Calculated properties

With r2SCAN+rVV10 with HSE06 band edges, we obtain for a Te-on-Se antisite defect in Ba4In2Te2Se5 (P4/mbm) (site 8k at 0.34 0.84 0.2, in the growth that favours it most) (remark: further charges may be stable) a formation energy with Fermi level at valence band top (charge +1) of 0.00 eV and a formation energy with Fermi level at valence band top (charge 0) of 0.30 eV.
With r2SCAN with HSE06 band edges, we obtain for a substitutional Ti impurity at the Ta site in NaTa3O8 (Ibam) (site 8j at 0.24 0.26 0, in the growth that favours it most) a formation energy with Fermi level at valence band top (charge 0) of 2.04 eV and a formation energy with Fermi level at valence band top (charge -1) of 2.89 eV.
With r2SCAN with HSE06 band edges, we obtain for a S self-interstitial in KHfS2F (P2_1/m) (in the growth that favours it most) a formation energy with Fermi level at valence band top (charge -2) of 6.32 eV.
With r2SCAN with HSE06 band edges, we obtain for a Ba-site vacancy in double perovskite barium magnesium tungstate (in the growth that favours it most) (remark: further charges may be stable) a formation energy with Fermi level at valence band top (charge +2) of 2.60 eV, a formation energy with Fermi level at valence band top (charge +1) of 3.39 eV, a formation energy with Fermi level at valence band top (charge 0) of 4.49 eV, a formation energy with Fermi level at valence band top (charge -1) of 4.74 eV and a formation energy with Fermi level at valence band top (charge -2) of 5.82 eV.
Calculations on La on Bi's site in Bi2(SeO3)3 (P21/c) (site 4e at 0.15 0.14 0.34, in the growth that favours it most) with r2SCAN with HSE06 band edges (remark: further charges may be stable) yield a formation energy with Fermi level at valence band top (charge 0) of 0.11 eV.
With r2SCAN with HSE06 band edges, we obtain for a substitutional Mn impurity at the Mg site in lanthanum magnesium titanate (La2MgTiO6) (P2_1/c) (in the growth that favours it most) (remark: further charges may be stable) a formation energy with Fermi level at valence band top (charge +5) of -6.35 eV, a formation energy with Fermi level at valence band top (charge +3) of -5.67 eV, a formation energy with Fermi level at valence band top (charge +2) of -5.91 eV and a formation energy with Fermi level at valence band top (charge +1) of -3.11 eV.
Calculations on a Ge-site vacancy in magnesium germanium nitride (MgGeN2) (I-42d) (in equilibrium with the phases into which the crystal would decompose) with r2SCAN with HSE06 band edges yield a formation energy with Fermi level at valence band top (charge +4) of 3.06 eV, a formation energy with Fermi level at valence band top (charge +3) of 3.41 eV, a formation energy with Fermi level at valence band top (charge +2) of 4.18 eV, a formation energy with Fermi level at valence band top (charge +1) of 5.58 eV, a formation energy with Fermi level at valence band top (charge 0) of 7.82 eV and a formation energy with Fermi level at valence band top (charge -1) of 10.43 eV.
Calculations on a substitutional Pb impurity at the Bi site in bismoclite (bismuth oxychloride) (in the growth that favours it most) with r2SCAN+rVV10 with HSE06 band edges yield a formation energy with Fermi level at valence band top (charge 0) of 1.13 eV and a formation energy with Fermi level at valence band top (charge -1) of 2.06 eV.
With r2SCAN with HSE06 band edges, we obtain for interstitial S in perovskite SrHfS3 (Pnma) (in the growth that favours it most) (remark: further charges may be stable) a formation energy with Fermi level at valence band top (charge +4) of -0.46 eV, a formation energy with Fermi level at valence band top (charge +3) of -0.15 eV, a formation energy with Fermi level at valence band top (charge +2) of 0.00 eV, a formation energy with Fermi level at valence band top (charge +1) of 0.82 eV, a formation energy with Fermi level at valence band top (charge 0) of 1.25 eV and a formation energy with Fermi level at valence band top (charge -1) of 3.92 eV.
Calculations on a Sn-on-Ti antisite defect in ilmenite-type TiSnO3 (in the growth that favours it most) with r2SCAN+rVV10 with HSE06 band edges yield a formation energy with Fermi level at valence band top (charge 0) of 0.66 eV.
With r2SCAN with HSE06 band edges, we obtain for a substitutional Mg impurity at the Y site in NaY(PO4)F (C2/m) (in the growth that favours it most) (remark: further charges may be stable) a formation energy with Fermi level at valence band top (charge 0) of 2.26 eV and a formation energy with Fermi level at valence band top (charge -1) of 4.11 eV.
With r2SCAN with HSE06 band edges, we obtain for Cl on O's site in KErO2 (R-3m) (in the growth that favours it most) (remark: further charges may be stable) a formation energy with Fermi level at valence band top (charge 0) of 4.54 eV.